Calculated properties

Compound & Space group & Method & Photon energy hν at the 1 per micron onset of direct absorption [eV] & Calculated absorption onset relative to the band gap [eV] & Photon energy hν at the 10 per micron onset of direct absorption [eV] & Absorption coefficient at 589 nm from direct transitions [per μm] & η$_{max}$ of an ideal 0.5 μm thick solar cell (direct transitions only) [%] \\
\hline
KC$_{4}$O$_{3}$SF$_{9}$ & P$\bar{1}$ & r2SCAN+rVV10 shifted to the HSE06 gap & 7.79 & 0.20 & 8.20 & 0.00 & 0.0 \\
Mg$_{2}$MnP$_{2}$O$_{8}$ & P2$_{1}$/c & r2SCAN+U shifted to the HSE06 gap & 6.30 & 1.13 & 8.20 & 0.00 & 0.0 \\
Tl$_{4}$NaCl$_{5}$ & C2/m & r2SCAN+rVV10 shifted to the HSE06 gap & 3.47 & 0.18 & 4.03 & 0.00 & 1.3 \\